First-principles data

| Formula | Space group | Method | Remark | Result |
|---|---|---|---|---|
| InNZr$_2$ | #160 | vdW-DF3-opt2 | - | unit cell volume (hexagonal axes) 207.6 Å³; number of atoms in the cell 12; volume per atom 17.30 Å³ |
| Zr2Au | I4/mmm | PET-MAD-S 1.6 (machine-learned potential) | doubtful: it relaxed to a cell whose proportions differ from the given one's by over 8% | unit cell volume 126.4 Å³; number of atoms in the cell 6; volume per atom 21.07 Å³ |
| Ga$_2$Ni$_2$RuZn | #51 | r2SCAN | - | unit cell volume 148.9 Å³; number of atoms in the cell 12 |
| C16H14IN3Te2 | P1 | r2SCAN+D3(BJ) | - | unit cell volume 446.5 Å³; number of formula units Z 1 |
| C$_5$Ge$_2$PbSi$_2$ | #160 | PBEsol | - | unit cell volume (hexagonal axes) 371.4 Å³; number of formula units Z 3 |
| cubic CsPbCl3 | Pm-3m | SevenNet-0 (machine-learned potential) | - | unit cell volume (5 atoms) 189.2 Å³ |
| Ag$_5$Sc | #12 | r2SCAN | - | unit cell volume (Z = 2) 214.6 Å³ |
| Ti6ZnSn | Pm-3 | r2SCAN | - | unit cell volume 136.5 Å³; number of formula units Z 1 |
| C20H20F6O4PS12 | P-1 | HSE06+D3(BJ) | - | unit cell volume 736.5 Å³; number of formula units Z 1; volume per atom 11.69 Å³ |
| Mg4HfPd15 | P4/mmm | r2SCAN | - | unit cell volume 306.8 Å³; number of atoms in the cell 20; volume per atom 15.34 Å³ |
| wurtzite indium arsenide | #186 | LDA | - | unit cell volume (Z = 2) 108.7 Å³ |
| Mo$_3$S$_8$W | #25 | r2SCAN+D3(BJ) | - | unit cell volume 214.7 Å³; number of atoms in the cell 12; volume per atom 17.89 Å³ |
| CuMg$_4$Pd$_3$ | #63 | PBEsol | - | unit cell volume 494.9 Å³; number of formula units Z 4; volume per atom 15.46 Å³ |
| AgLaO$_3$ | #167 | r2SCAN | - | unit cell volume (hexagonal axes) 404.4 Å³; number of atoms in the cell 30 |
| O$_3$S$_3$Ti$_2$Y$_2$ | #115 | MACE-MPA-0 (machine-learned potential) | - | unit cell volume (10 atoms) 177.6 Å³; volume per atom 17.76 Å³ |
| ScOF (scandium oxyfluoride) | #59 | SevenNet-l3i5+D3(BJ) (machine-learned potential) | - | unit cell volume (6 atoms) 70.21 Å³ |
| Sc2Se3 | Pnma | HISS | - | unit cell volume (Z = 4) 428.5 Å³ |
| CInScV | #187 | PET-OMat-S (machine-learned potential) | - | unit cell volume 126.1 Å³; number of atoms in the cell 8 |
| Co$_5$Ru$_4$ | #139 | PET-OMat-S (machine-learned potential) | - | unit cell volume (18 atoms) 216.6 Å³; volume per atom 12.03 Å³ |
| As$_2$Be$_2$KLi | #164 | PET-OMAD-S+D3(BJ) (machine-learned potential) | doubtful: it relaxed to a cell whose proportions differ from the given one's by over 8% | unit cell volume 98.32 Å³; number of formula units Z 1; volume per atom 16.39 Å³ |
| karrooite (MgTi2O5) | Cmcm | PBEsol | - | unit cell volume 361.5 Å³; number of atoms in the cell 32; volume per atom 11.30 Å³ |
| Al$_2$HfO$_6$Sr | #121 | PBEsol | - | unit cell volume 201.1 Å³; number of formula units Z 2 |
| GaLuO | #15 | r2SCAN | - | unit cell volume 2298 Å³; number of atoms in the cell 144 |
| K2Th2P3F | R-3m | r2SCAN | - | unit cell volume (hexagonal axes, Z = 3) 637.7 Å³; volume per atom 26.57 Å³ |
| Ga$_2$S$_5$Ti | #63 | r2SCAN+rVV10 | - | unit cell volume (96 atoms) 2083 Å³; volume per atom 21.70 Å³ |
| orthorhombic NiGe | Pnma | PBEsol | - | unit cell volume 105.0 Å³; number of formula units Z 4; volume per atom 13.13 Å³ |
| CoPt7 | Fm-3m | PET-OMat-S (machine-learned potential) | - | unit cell volume 485.3 Å³; number of formula units Z 4 |
| CsCu$_2$I$_3$ | #63 | r2SCAN+rVV10 | - | unit cell volume (Z = 4) 813.4 Å³ |
| CoFe$_2$Pd | #166 | r2SCAN | - | unit cell volume (hexagonal axes, Z = 6) 305.8 Å³; volume per atom 12.74 Å³ |
| HfIrPt$_2$ | #63 | r2SCAN | - | unit cell volume (Z = 8) 505.6 Å³; volume per atom 15.80 Å³ |
| AlC$_2$Cr$_2$Ta | #194 | PBEsol | - | unit cell volume (12 atoms) 134.8 Å³; volume per atom 11.24 Å³ |
| Ag$_2$SeSrTe | #156 | HSE06 | - | unit cell volume 136.5 Å³; number of formula units Z 1; volume per atom 27.29 Å³ |